First-principles data

When Si substituting for C (site 2 of 2) in Zr5C4N in C2/m (1 in 12) is calculated with PBEsol, the average DOS within approximately ±0.4 eV of the Fermi level is 0.217 states/eV per atom.

When CaY2Al9 in R-3m is calculated with BEEF-vdW, the average DOS within approximately ±0.4 eV of the Fermi level is 0.459 states/eV per atom.

When a neutral Ir vacancy in Hf5IrGa2 in Fmmm (32-atom cell) is calculated with PBEsol, the average DOS within approximately ±0.4 eV of the Fermi level is 0.940 states/eV per atom.

When Fe3Pd2 in P4/mmm is calculated with rMS-RPBEl, the average DOS within approximately ±0.4 eV of the Fermi level is 0.694 states/eV per atom, the spin polarisation in the vicinity of the Fermi level is -57.95 % and the highest spin magnetic moment among all atomic sites is 3.178 Bohr magnetons.

We ran HSE06 on Zr4HfWN6 in C2/m and found that its average DOS within approximately ±0.4 eV of the Fermi level is 0.231 states/eV per atom.

We ran rVV10 on ZrTi3Te8 in R-3m (under uniaxial strain of -1.5% in the [1-100] direction) and found that its average DOS within approximately ±0.4 eV of the Fermi level is 0.516 states/eV per atom, its E_strained − E_unstrained is 1.055 meV per atom and its uniaxial stress (tension positive) is -0.912 GPa.

We ran r2SCAN on Hf2ZrCr3N6 in P-62m (remark: doubtful: the average over energy may be far from the value at the Fermi level itself, and can even change the other way) and found that its average DOS within approximately ±0.4 eV of the Fermi level is 0.638 states/eV per atom.

When VTaMo2O10 in P4mm is calculated with r2SCAN+D3(BJ)-ATM, the average DOS within approximately ±0.4 eV of the Fermi level is 0.261 states/eV per atom, the spin polarisation in the vicinity of the Fermi level is 3.74 % and the highest spin magnetic moment among all atomic sites is 0.752 Bohr magnetons.

When Hf2TiNi4Ge4 in Immm (uniaxial [010] strain of +1.6%, laterally clamped) is calculated with HSE06, the average DOS within approximately ±0.4 eV of the Fermi level is 0.270 states/eV per atom, the E_strained − E_unstrained is 2.925 meV per atom and the uniaxial stress (tension positive) is 4.063 GPa.

We ran r2SCAN+SOC on a Pd-on-Au substitution (Pd_Au) in CaY2Au2CuIn3 in Cm (sublattice concentration 1/6) and found that its average DOS within approximately ±0.4 eV of the Fermi level is 0.451 states/eV per atom.

When a Ta-on-Nb substitution (Ta_Nb) in NbCo4Ni in F-43m (sublattice concentration 1/4) is calculated with mBEEF, the average DOS within approximately ±0.4 eV of the Fermi level is 0.942 states/eV per atom, the spin polarisation in the vicinity of the Fermi level is -53.76 %, the net spin magnetisation per cell is 22.96 Bohr magnetons and the highest spin magnetic moment among all atomic sites is 1.621 Bohr magnetons.

We ran LDA on Y2Ga2S in C2/m and found that its average DOS within approximately ±0.4 eV of the Fermi level is 0.244 states/eV per atom.

When CrMoP2 in P-3m1 (1 + 1 superlattice) is calculated with r2SCAN+rVV10, the average DOS within approximately ±0.4 eV of the Fermi level is 0.508 states/eV per atom.

We ran PBEsol on Y6C3Se2S in C2/m and found that its average DOS within approximately ±0.4 eV of the Fermi level is 0.153 states/eV per atom.

We ran r2SCAN on Co3Ga in Fm-3m and found that its average DOS within approximately ±0.4 eV of the Fermi level is 0.885 states/eV per atom, its spin polarisation in the vicinity of the Fermi level is -65.23 % and its highest spin magnetic moment among all atomic sites is 2.047 Bohr magnetons.

We ran r2SCAN+SOC on PtMg2 in Fm-3m (remark: doubtful) and found that its average DOS within approximately ±0.4 eV of the Fermi level is 0.313 states/eV per atom.

We ran LDA (VWN) on LaPd5Sn2 in I4/mmm and found that its average DOS within approximately ±0.4 eV of the Fermi level is 0.362 states/eV per atom.

We ran HSE06 on WP in P-6m2 and found that its average DOS within approximately ±0.4 eV of the Fermi level is 0.302 states/eV per atom.

When a Nb-on-Rh substitution (Nb_Rh) in RhCo3 in Pm-3m (sublattice concentration 1/8) is calculated with HISS, the average DOS within approximately ±0.4 eV of the Fermi level is 0.301 states/eV per atom, the spin polarisation in the vicinity of the Fermi level is -29.05 %, the net spin magnetisation per cell is 54.56 Bohr magnetons and the highest spin magnetic moment among all atomic sites is 2.200 Bohr magnetons.

When a Zn-on-Si substitution (Zn_Si) (site 1 of 2) in Nb2IrPdSi2 in Pmc21 (sublattice concentration 1/8) is calculated with PBEsol, the average DOS within approximately ±0.4 eV of the Fermi level is 0.466 states/eV per atom.

When LaPtGe3 in P2/m is calculated with LAK, the average DOS within approximately ±0.4 eV of the Fermi level is 0.294 states/eV per atom.

When neutral antisite Hf on the Pt sublattice (Hf_Pt) in HfPtNiZn in I-4m2 (32-atom supercell) is calculated with rVV10, the average DOS within approximately ±0.4 eV of the Fermi level is 0.554 states/eV per atom.

We ran LAK on Cd substituting for Al in C15 ScAl2 in Fd-3m (1 in 16) and found that its average DOS within approximately ±0.4 eV of the Fermi level is 0.519 states/eV per atom.

We ran HSE06 on Nb3Co in Pm-3n and found that its average DOS within approximately ±0.4 eV of the Fermi level is 0.579 states/eV per atom.

We ran r2SCAN+SOC on Ir6Zn3ZrAl2 in Immm and found that its average DOS within approximately ±0.4 eV of the Fermi level is 0.231 states/eV per atom and its formation energy referenced to the Fm-3m phases of Ir2ZnAl and Ir2ZnZr is -2.605 meV per atom.

When NbMoSi2C4 in P3m1 (P3m1 configuration, 40% heteroatomic pairs) is calculated with mBEEF, the average DOS within approximately ±0.4 eV of the Fermi level is 0.440 states/eV per atom.

We ran TM on CoPt2Ni9 in P4/mmm and found that its average DOS within approximately ±0.4 eV of the Fermi level is 1.285 states/eV per atom, its spin polarisation in the vicinity of the Fermi level is -63.80 % and its highest spin magnetic moment among all atomic sites is 1.889 Bohr magnetons.

When IrAlO4 in P-421m is calculated with vdW-DF, the average DOS within approximately ±0.4 eV of the Fermi level is 0.362 states/eV per atom.

We ran HSE12s on a neutral vacant W site (Va_W) (site 1 of 7) in Ta3W13 in Amm2 (32-atom supercell) and found that its average DOS within approximately ±0.4 eV of the Fermi level is 0.409 states/eV per atom.

When an Ir-on-Pt substitution (Ir_Pt) in TiWCoPt in Pmmm (sublattice concentration 1/8) is calculated with TM, the average DOS within approximately ±0.4 eV of the Fermi level is 0.888 states/eV per atom.

When LaIrAl3 in I4mm is calculated with LDA+U+SOC, the average DOS within approximately ±0.4 eV of the Fermi level is 0.605 states/eV per atom.

We ran r2SCAN on Nb4ZrB6 in Cmmm (lattice parameters set to Nb4VB6 values) and found that its average DOS within approximately ±0.4 eV of the Fermi level is 0.184 states/eV per atom.